DFT results

According to PET-OMat-S+D3(BJ) (machine-learned potential), KBiS2 (potassium bismuth disulfide) (#160) has a unit-cell volume (hexagonal axes) of 321.3 Å³ and a number of atoms in the cell of 12.
According to r2SCAN+rVV10, Tl5NpS5 (#2) has a unit cell volume of 309.4 Å³ and a number of atoms in the cell of 11.
At the r2SCAN level, Ac2H2TeSe (#164) shows a cell volume (Z = 1) of 143.0 Å³ and a volume per atom of 23.84 Å³.
According to PBE, Ge3Si3N8 (#44) has a unit cell volume of 260.8 Å³ and a number of formula units Z of 2.
At the HSE06 level, Ba2GaTaO6 (#225) shows a unit-cell volume of 522.1 Å³, a number of atoms in the cell of 40 and a volume per atom of 13.05 Å³.
At the r2SCAN+rVV10 level, C17H14O2 (#9) shows a cell volume of 1208 Å³ and a number of atoms in the cell of 132.
At the r2SCAN level, TaCuNiAl (#99) shows a unit cell volume of 53.25 Å³ and a number of atoms in the cell of 4.
According to r2SCAN+rVV10, C28H22Cl2N2 (P-1) has a unit cell volume (54 atoms) of 523.3 Å³.
According to PET-OMat-S (machine-learned potential), LuZr2N3 (P-3m1) has a cell volume (6 atoms) of 74.89 Å³ and a volume per atom of 12.48 Å³.
According to LAK, B1 strontium sulphide has a unit cell volume of 224.3 Å³ and a number of atoms in the cell of 8.
At the r2SCAN level, MoN (molybdenum mononitride) (#62) shows a unit cell volume (8 atoms) of 80.48 Å³.
According to PET-OMat-S (machine-learned potential), hcp cadmium metal has a unit-cell volume (2 atoms) of 45.32 Å³.
At the r2SCAN+rVV10 level, SrIBr (strontium bromoiodide) (#156) shows a volume of the conventional unit cell (3 atoms) of 122.0 Å³ and a volume per atom of 40.66 Å³.
According to rev-vdW-DF2, KMgSb (#129) has a cell volume of 189.0 Å³, a number of formula units Z of 2 and a volume per atom of 31.50 Å³.
At the HISS+SOC level, AuInSn (#31) shows a conventional cell volume of 143.2 Å³, a number of formula units Z of 2 and a volume per atom of 23.86 Å³.
At the LDA level, Na4GaI5 (#12) shows a conventional cell volume (20 atoms) of 625.4 Å³.
At the r2SCAN level, LuIr3B2 (#191) shows a unit cell volume of 79.02 Å³, a number of formula units Z of 1 and a volume per atom of 13.17 Å³.
At the PBE level, TiPdZn2 (#225) shows a volume of the unit cell (16 atoms) of 236.6 Å³.
At the WC level, Rb2AuInBr6 (#225) shows a volume of the unit cell of 1295 Å³ and a number of atoms in the cell of 40.
At the r2SCAN+D3(BJ) level, C3H12AlN (#160) (remark: doubtful: two programs disagree under rVV10) shows a conventional cell volume (hexagonal axes, Z = 3) of 471.3 Å³.
According to r2SCAN, Mg2ZnO3 (#164) has a unit cell volume of 56.64 Å³, a number of atoms in the cell of 6 and a volume per atom of 9.440 Å³.
According to r2SCAN, Zr2Ru3PdSi3 (#38) has a volume of the unit cell (18 atoms) of 273.1 Å³.
At the MACE-MPA-0 (machine-learned potential) level, Ta3Sb (#223) shows a volume of the unit cell of 148.1 Å³ and a number of atoms in the cell of 8.
According to PET-MAD-S 1.6+D3(BJ) (machine-learned potential), TaVMo2O11 (#160) has a unit cell volume (hexagonal axes) of 652.5 Å³ and a number of formula units Z of 3.